When Mo4GaSe8 [F-43m] (+0.8% biaxial strain in the (001) plane) is calculated with PET-OMat-S (machine-learned potential), the E_strained − E_unstrained is 1.040 meV/atom and the mean in-plane stress σ∥ (positive = tensile) is 0.999 GPa. When NbSiAs [P4/nmm] (-1.2% biaxial strain in the (001) plane) is calculated with PET-OMat-S (machine-learned potential), the E_strained − E_unstrained is 4.662 meV/atom and the mean in-plane stress σ∥ (positive = tensile) is -3.874 GPa. When trigonal SnSi2Ge3 [P3m1] (+1% uniaxial deformation along [0001]) is calculated with SevenNet-l3i5 (machine-learned potential), the E_strained − E_unstrained is 0.642 meV/atom and the uniaxial stress (tension positive) is 0.845 GPa. We ran PET-OMat-S (machine-learned potential) on rhombohedral zinc silicon nitride [R-3m] (+1% equibiaxial strain in (11-20)) and found that its E_strained − E_unstrained is 2.514 meV/atom and its mean in-plane stress σ∥ (positive = tensile) is 4.493 GPa.